First-principles data

Compound	Space group	Functional	Result
SrCaCd4As4	C2/m	GGA-PBEsol	conventional cell volume 484.7 Å³; number of formula units Z 2; volume per atom 24.23 Å³
LaScS3	Pnma	r²SCAN+rVV10	conventional cell volume (Z = 4) 452.2 Å³; volume per atom 22.61 Å³
Mn2RhN	R3m	r²SCAN	conventional cell volume (hexagonal axes) 138.1 Å³; number of formula units Z 3; volume per atom 11.51 Å³
Au10SnGe	P-1	r²SCAN	conventional cell volume 216.8 Å³; number of formula units Z 1; volume per atom 18.07 Å³
NdBi2O4Cl	P4/mmm	HSE	conventional cell volume (8 atoms) 139.8 Å³
CaMgGe	F-43m	vdW-DF-cx	conventional cell volume 308.8 Å³; number of atoms in the cell 12; volume per atom 25.73 Å³
Li2CoAlO4	R-3m	r²SCAN+U	conventional cell volume (hexagonal axes, Z = 3) 191.5 Å³
Li2Rh2Pt2GeSi	P-4m2	r²SCAN	conventional cell volume 101.7 Å³; number of formula units Z 1
CrMnB3	Cmcm	r²SCAN	conventional cell volume 160.2 Å³; number of formula units Z 4
HfW2MoN4	P-3m1	GGA-PBEsol	conventional cell volume 82.19 Å³; number of formula units Z 1; volume per atom 10.27 Å³
rhombohedral LaAlO3	-	GGA-PBEsol	conventional cell volume (hexagonal axes, Z = 6) 323.7 Å³; volume per atom 10.79 Å³
V2Se5	Pmmn	r²SCAN+D3(BJ)	conventional cell volume 396.0 Å³; number of atoms in the cell 14
MnZnO2	P-4m2	HISS	conventional cell volume 50.21 Å³; number of atoms in the cell 4; volume per atom 12.55 Å³
Be3Cd3SeTe5	P3m1	r²SCAN	conventional cell volume (Z = 1) 333.1 Å³; volume per atom 27.75 Å³
SrRhCoSnSi	Imm2	DFT-LDA	conventional cell volume (10 atoms) 184.4 Å³
Sr3Zn4Ga4	Immm	r²SCAN	conventional cell volume 502.0 Å³; number of formula units Z 2
cubic perovskite MgSnO3	-	MACE-MPA-0 (machine-learned potential)	conventional cell volume (Z = 1) 65.07 Å³
Cr2TaMoC4	Pmm2	r²SCAN	conventional cell volume 77.31 Å³; number of atoms in the cell 8
In2AlGaTe3Se	Cm	GGA-PBEsol	conventional cell volume (16 atoms) 456.8 Å³
Na4SnO4	P-1	PET-OMAD-S (machine-learned potential)	conventional cell volume 271.3 Å³; number of formula units Z 2; volume per atom 15.07 Å³
BaVI4	P2/m	BEEF-vdW	conventional cell volume 270.0 Å³; number of formula units Z 1
SnZnSe2	R3m	PBE+D3(BJ)	conventional cell volume (hexagonal axes) 322.6 Å³; number of atoms in the cell 12; volume per atom 26.88 Å³
Al2WMo3	P2/m	EAM (force field)	conventional cell volume 98.55 Å³; number of formula units Z 1
BaMgAu2Zn2	P-3m1	r²SCAN	conventional cell volume 135.0 Å³; number of atoms in the cell 6